compound & space group & method & result \\
\hline
Sb2S3 & Pnma & MACE-MPA-0+D3(BJ) (machine-learned potential) & conventional cell volume 479.5 Å³; number of atoms in the cell 20 \\
MgNi2Tb5 & I4/mcm & r2SCAN & conventional cell volume (Z = 4) 806.4 Å³ \\
Cl6InTl & C2 & r2SCAN+D3(BJ) & conventional cell volume (16 atoms) 434.6 Å³ \\
AlAs3In6P4 & R3m & LDA & conventional cell volume (hexagonal axes, Z = 3) 1072 Å³ \\
In7Ni9Rb2 & P-3m1 & r2SCAN+rVV10 & conventional cell volume (18 atoms) 348.1 Å³; volume per atom 19.34 Å³ \\
N5Sc3Y2 & C2/m & MACE-MPA-0 (machine-learned potential) & conventional cell volume (Z = 2) 257.8 Å³ \\
AlN3Ta2 & P-6 & PBEsol & conventional cell volume (6 atoms) 64.41 Å³ \\
CaMgSe4Zn2 & Amm2 & MACE-MPA-0 (machine-learned potential) & conventional cell volume 461.7 Å³; number of atoms in the cell 16 \\
SnPt3Te8 & C2/m & PBEsol & conventional cell volume 611.2 Å³; number of atoms in the cell 24 \\
AuC2Hf4N & R-3m & PBEsol & conventional cell volume (hexagonal axes, Z = 3) 333.8 Å³ \\
YSc2InN & P4/mmm & mBEEF & conventional cell volume (5 atoms) 96.80 Å³; volume per atom 19.36 Å³ \\
Bi2CdPt2Y & I-42d & r2SCAN+rVV10 & conventional cell volume 579.4 Å³; number of atoms in the cell 24 \\